We ran r2SCAN meta-GGA on LiNa2BiCl6 (space group No. 146) and found that its static dielectric constant is 14.0.